Calculated properties

## AsBiY₂ (P4/nmm)
LDA results
conventional cell volume (Z = 2): 237.1 Å³

## Br₂Fr₂K₂O (I4/mmm)
PET-MAD-S 1.6 (machine-learned potential) results
unit cell volume (14 atoms): 526.2 Å³
volume per atom: 37.58 Å³

## PdSi₂Ti₂ (Immm)
PET-OMAD-S (machine-learned potential) results
volume of the unit cell (10 atoms): 146.8 Å³
volume per atom: 14.68 Å³

## Co₄Ni₄Pt (I4/mmm)
r2SCAN results
cell volume V: 201.8 Å³
number of formula units Z: 2

## GaHfIr₂ (Fmmm)
r²SCAN+SOC results
unit cell volume: 249.0 Å³
number of atoms in the cell: 16

## Au₂Nb₂W (I4/mmm)
r2SCAN results
unit cell volume: 171.7 Å³
number of formula units Z: 2

## Hf₂NbSe₆ (C2/m)
rev-vdW-DF2 results
cell volume (18 atoms): 438.8 Å³

## Li2Ga2S3Se (C2)
HISS results
unit cell volume: 327.9 Å³
number of formula units Z: 2
volume per atom: 20.50 Å³

## Al₇N₈Sc (Cm)
r²SCAN+rVV10 results
cell volume: 346.6 Å³
number of atoms in the cell: 32

## LaY2O4I (P4/mmm)
r2SCAN results
volume of the unit cell (8 atoms): 153.5 Å³

## Ba₂In₇Li (P4̄m2)
r2SCAN results
unit cell volume (10 atoms): 294.9 Å³

## ScTa4B4C (Immm)
PBE results
unit-cell volume (Z = 2): 233.6 Å³

## Co₈FePt₃ (P2/m)
PBEsol results
unit cell volume: 141.4 Å³
number of atoms in the cell: 12

## Sc2AlN3 (I4/mmm)
PBE results
unit cell volume (12 atoms): 128.1 Å³

## Pb₃Se₂Sn₃Te₄ (Pm)
PBEsol results
volume of the conventional unit cell: 367.4 Å³
number of formula units Z: 1

## BrClK₂O₆ (Cm)
PBEsol results
volume of the conventional unit cell (20 atoms): 328.9 Å³

## HfSe₂SnTe₂ (C2/m)
rev-vdW-DF2 results
cell volume (Z = 2): 360.9 Å³
volume per atom: 30.08 Å³

## Fe2Ga (Cmmm)
PBEsol results
unit-cell volume: 70.97 Å³
number of atoms in the cell: 6

## Mo₃Se₄Te₂ (P3̄m1)
r²SCAN+rVV10 results
volume of the conventional unit cell: 200.2 Å³
number of atoms in the cell: 9

## Ca₃O₆S (R3̄)
LDA results
volume of the conventional unit cell (hexagonal axes, Z = 3): 322.1 Å³

## iron monosilicide (Pm3̄m)
PBEsol results
unit cell volume (Z = 1): 20.41 Å³

## Al₂Ru (Pmmm)
r2SCAN results
volume of the unit cell: 83.11 Å³
number of formula units Z: 2

## SrHfS3 (Cmcm)
PBEsol results
cell volume V (40 atoms): 914.3 Å³
volume per atom: 22.86 Å³

## CuOTl (P2₁/c)
r²SCAN+U results
volume of the unit cell (24 atoms): 455.3 Å³